r2SCAN gives SmIrSb (samarium iridium antimonide) (space group #62) a plasma energy ħω_p of 3.46 eV, a Fermi velocity v_F (rms) of 4.71 ×10⁵ m/s, a ρ·λ of 20.4 ×10⁻¹⁶ Ω m², a lowest plasma frequency ω_p of 2.70 eV, a plasma frequency along the direction where it is highest of 4.60 eV and a ρ_0λ along the best axis of 11.2 ×10⁻¹⁶ Ω m².
r2SCAN+rVV10 predicts that La2GeAs (space group #63) has a plasma energy ħω_p of 2.21 eV, a Fermi velocity v_F (rms) of 3.59 ×10⁵ m/s, a ρ·λ of 36.9 ×10⁻¹⁶ Ω m², a lowest plasma frequency ω_p of 1.81 eV, a plasma frequency along the direction where it is highest of 2.80 eV and a ρ_0λ along the best axis of 22.4 ×10⁻¹⁶ Ω m².
r2SCAN gives Nb2Fe3Ge (niobium iron germanide) (space group #166) a plasma energy ħω_p of 2.69 eV, a Fermi velocity v_F (rms) of 1.89 ×10⁵ m/s, a ρ·λ of 14.0 ×10⁻¹⁶ Ω m², a lowest plasma frequency ω_p of 2.56 eV, a plasma frequency along the direction where it is highest of 2.92 eV and a ρ_0λ along the best axis of 11.2 ×10⁻¹⁶ Ω m².
r2SCAN predicts that Ba2AgAu2 intermetallic (space group #71) has a plasma energy ħω_p of 3.62 eV, a Fermi velocity v_F (rms) of 5.36 ×10⁵ m/s, a ρ·λ of 21.5 ×10⁻¹⁶ Ω m², a lowest plasma frequency ω_p of 3.37 eV, a plasma frequency along the direction where it is highest of 3.94 eV and a ρ_0λ along the best axis of 18.1 ×10⁻¹⁶ Ω m².
r2SCAN predicts that Ba8Ag2P (barium silver phosphide) (space group #12) has a plasma energy ħω_p of 1.09 eV, a Fermi velocity v_F (rms) of 1.76 ×10⁵ m/s, a ρ·λ of 80.8 ×10⁻¹⁶ Ω m², a lowest plasma frequency ω_p of 0.83 eV, a plasma frequency along the direction where it is highest of 1.46 eV and a ρ_0λ along the best axis of 46.9 ×10⁻¹⁶ Ω m².
r2SCAN gives V5Ga3 intermetallic (space group #140) a plasma energy ħω_p of 0.80 eV, a Fermi velocity v_F (rms) of 1.36 ×10⁵ m/s, a ρ·λ of 113 ×10⁻¹⁶ Ω m², a lowest plasma frequency ω_p of 0.76 eV, a plasma frequency along the direction where it is highest of 0.86 eV and a ρ_0λ along the best axis of 98.0 ×10⁻¹⁶ Ω m².
r2SCAN gives Sr2Ag4Ga3Al intermetallic (space group #115) a plasma energy ħω_p of 5.15 eV, a Fermi velocity v_F (rms) of 7.00 ×10⁵ m/s, a ρ·λ of 13.5 ×10⁻¹⁶ Ω m², a lowest plasma frequency ω_p of 3.41 eV, a plasma frequency along the direction where it is highest of 5.83 eV and a ρ_0λ along the best axis of 10.4 ×10⁻¹⁶ Ω m².
r2SCAN predicts that Mg3Si2 (magnesium silicide) (space group #96) has a plasma energy ħω_p of 2.99 eV, a Fermi velocity v_F (rms) of 4.98 ×10⁵ m/s, a ρ·λ of 29.7 ×10⁻¹⁶ Ω m², a lowest plasma frequency ω_p of 2.81 eV, a plasma frequency along the direction where it is highest of 3.07 eV and a ρ_0λ along the best axis of 27.5 ×10⁻¹⁶ Ω m².
r2SCAN predicts that TiFe2Pd9 intermetallic (space group #123) has a plasma energy ħω_p of 3.65 eV, a Fermi velocity v_F (rms) of 4.34 ×10⁵ m/s, a ρ·λ of 19.1 ×10⁻¹⁶ Ω m², a lowest plasma frequency ω_p of 2.72 eV, a plasma frequency along the direction where it is highest of 4.04 eV and a ρ_0λ along the best axis of 16.1 ×10⁻¹⁶ Ω m².
r2SCAN predicts that Sc2RhPt3Si4 (scandium rhodium platinum silicide) (space group #115) has a plasma energy ħω_p of 4.36 eV, a Fermi velocity v_F (rms) of 5.50 ×10⁵ m/s, a ρ·λ of 14.7 ×10⁻¹⁶ Ω m², a lowest plasma frequency ω_p of 4.28 eV, a plasma frequency along the direction where it is highest of 4.50 eV and a ρ_0λ along the best axis of 14.6 ×10⁻¹⁶ Ω m².
r2SCAN gives CaLaNi2As2 (calcium lanthanum nickel arsenide) (space group #164) a plasma energy ħω_p of 3.34 eV, a Fermi velocity v_F (rms) of 5.53 ×10⁵ m/s, a ρ·λ of 25.0 ×10⁻¹⁶ Ω m², a lowest plasma frequency ω_p of 0.55 eV, a plasma frequency along the direction where it is highest of 4.07 eV and a ρ_0λ along the best axis of 16.8 ×10⁻¹⁶ Ω m².
r2SCAN predicts that ZrNi2Al5 intermetallic (space group #139) has a plasma energy ħω_p of 4.21 eV, a Fermi velocity v_F (rms) of 5.81 ×10⁵ m/s, a ρ·λ of 16.7 ×10⁻¹⁶ Ω m², a lowest plasma frequency ω_p of 2.90 eV, a plasma frequency along the direction where it is highest of 4.74 eV and a ρ_0λ along the best axis of 13.3 ×10⁻¹⁶ Ω m².
r2SCAN gives Y2Ni3Al intermetallic (space group #194) a plasma energy ħω_p of 3.43 eV, a Fermi velocity v_F (rms) of 3.14 ×10⁵ m/s, a ρ·λ of 14.0 ×10⁻¹⁶ Ω m², a lowest plasma frequency ω_p of 2.93 eV, a plasma frequency along the direction where it is highest of 4.27 eV and a ρ_0λ along the best axis of 9.54 ×10⁻¹⁶ Ω m².
r2SCAN+rVV10 gives ZrBi2 intermetallic (space group #58) a plasma energy ħω_p of 1.53 eV, a Fermi velocity v_F (rms) of 3.44 ×10⁵ m/s, a ρ·λ of 79.9 ×10⁻¹⁶ Ω m², a lowest plasma frequency ω_p of 1.22 eV, a plasma frequency along the direction where it is highest of 1.81 eV and a ρ_0λ along the best axis of 60.6 ×10⁻¹⁶ Ω m².
r2SCAN gives Y6AuZn2 (space group Immm) a plasma energy ħω_p of 1.57 eV, a Fermi velocity v_F (rms) of 1.69 ×10⁵ m/s, a ρ·λ of 36.8 ×10⁻¹⁶ Ω m², a lowest plasma frequency ω_p of 1.43 eV, a plasma frequency along the direction where it is highest of 1.77 eV and a ρ_0λ along the best axis of 30.5 ×10⁻¹⁶ Ω m².